r²SCAN+U predicts that Mn₂MgO₄ [Imma, #74] has a mean onsite force constant of the magnesium atoms of 197 N/m, a mean onsite force constant of the manganese atoms of 306 N/m and a mean onsite force constant of the oxygen atoms of 214 N/m.

r2SCAN predicts that AuCs₃Si₄ [Pmmn, #59] has a mean onsite force constant of the cesium atoms of 24 N/m, a mean onsite force constant of the gold atoms of 95 N/m and a mean onsite force constant of the silicon atoms of 131 N/m.

r²SCAN+rVV10 gives SnGaBa₂P [P2₁/m, #11] a mean onsite force constant of the barium atoms of 59 N/m, a mean onsite force constant of the gallium atoms of 107 N/m, a mean onsite force constant of the tin atoms of 73 N/m and a mean onsite force constant of the phosphorus atoms of 105 N/m.

r2SCAN predicts that Ni3Ti-type Pt₃Ti has a mean onsite force constant of the titanium atoms of 112 N/m and a mean onsite force constant of the platinum atoms of 181 N/m.

r2SCAN predicts that MoSi2-type ZnTi₂ has a mean onsite force constant of the titanium atoms of 134 N/m and a mean onsite force constant of the zinc atoms of 89 N/m.

r2SCAN predicts that Ti2In2N [R-3m] has a mean onsite force constant of the titanium atoms of 191 N/m, a mean onsite force constant of the indium atoms of 94 N/m and a mean onsite force constant of the nitrogen atoms of 215 N/m.

r2SCAN predicts that CaFrH₃ [Pm3̄m, #221] has a mean onsite force constant of the francium atoms of 36 N/m, a mean onsite force constant of the calcium atoms of 81 N/m and a mean onsite force constant of the hydrogen atoms of 34 N/m.

r2SCAN predicts that TlKO₂ [R3̄m, #166] has a mean onsite force constant of the potassium atoms of 55 N/m, a mean onsite force constant of the thallium atoms of 184 N/m and a mean onsite force constant of the oxygen atoms of 107 N/m.

r2SCAN predicts that ordered ZnSe₀.₇₅S₀.₂₅ [P4̄3m, #215] has a mean onsite force constant of the zinc atoms of 102 N/m, a mean onsite force constant of the selenium atoms of 146 N/m and a mean onsite force constant of the sulfur atoms of 140 N/m.

r²SCAN+rVV10 gives InTeBr [P21/c] a mean onsite force constant of the indium atoms of 127 N/m, a mean onsite force constant of the tellurium atoms of 109 N/m and a mean onsite force constant of the bromine atoms of 55 N/m.

r2SCAN predicts that PrCoC₆N₆ [P6₃/mmc, #194] has a mean onsite force constant of the praseodymium atoms of 224 N/m, a mean onsite force constant of the cobalt atoms of 614 N/m, a mean onsite force constant of the carbon atoms of 757 N/m and a mean onsite force constant of the nitrogen atoms of 659 N/m.

r²SCAN+rVV10 predicts that AgGaTeS [Cc] has a mean onsite force constant of the silver atoms of 50 N/m, a mean onsite force constant of the gallium atoms of 148 N/m, a mean onsite force constant of the tellurium atoms of 126 N/m and a mean onsite force constant of the sulfur atoms of 138 N/m.

r2SCAN gives WNbSr₂N₅ [Cmc2₁, #36] a mean onsite force constant of the strontium atoms of 113 N/m, a mean onsite force constant of the niobium atoms of 422 N/m, a mean onsite force constant of the tungsten atoms of 779 N/m and a mean onsite force constant of the nitrogen atoms of 247 N/m.

r2SCAN gives Zn₁₂Sm [I4/mmm, #139] a mean onsite force constant of the samarium atoms of 122 N/m and a mean onsite force constant of the zinc atoms of 81 N/m.

r²SCAN+U+rVV10 gives FeF₄ [P2₁/c, #14] a mean onsite force constant of the iron atoms of 526 N/m and a mean onsite force constant of the fluorine atoms of 153 N/m.

r²SCAN+rVV10 predicts that In₂Ag₂Se₃S [C2, #5] has a mean onsite force constant of the silver atoms of 50 N/m, a mean onsite force constant of the indium atoms of 143 N/m, a mean onsite force constant of the selenium atoms of 120 N/m and a mean onsite force constant of the sulfur atoms of 131 N/m.

r2SCAN predicts that GaIrFeTi [F4̄3m, #216] has a mean onsite force constant of the titanium atoms of 209 N/m, a mean onsite force constant of the iron atoms of 162 N/m, a mean onsite force constant of the iridium atoms of 255 N/m and a mean onsite force constant of the gallium atoms of 168 N/m.

r²SCAN+rVV10 gives Tl₂SbF₅ [Cmcm, #63] a mean onsite force constant of the thallium atoms of 36 N/m, a mean onsite force constant of the antimony atoms of 314 N/m and a mean onsite force constant of the fluorine atoms of 77 N/m.